Within r2SCAN+rVV10, FeVSe4 (#8) is found to have an elastic constant (C44) of 40.2 GPa, an elastic constant (C55) of 14.0 GPa, an elastic constant (C66) of 26.7 GPa, an elastic constant (C15) of -3.1 GPa, an elastic constant (C25) of -3.0 GPa and an elastic constant (C35) of -24.9 GPa.

Within r2SCAN+rVV10, Y6SnAs2Te3 (#12) is found to have an elastic constant (C46) of -9.0 GPa.

Within r2SCAN meta-GGA, Ba2In7Sn (P-4m2) is found to have an elastic constant (C11) of 50.0 GPa, an elastic constant (C12) of 38.4 GPa, an elastic constant (C13) of 28.4 GPa, an elastic constant (C33) of 69.8 GPa, an elastic constant (C44) of 25.2 GPa and an elastic constant (C66) of 16.7 GPa.

Within r2SCAN meta-GGA, Y3ZnN (#63) is found to have an elastic constant (C44) of 40.1 GPa, an elastic constant (C55) of 54.7 GPa and an elastic constant (C66) of 46.8 GPa.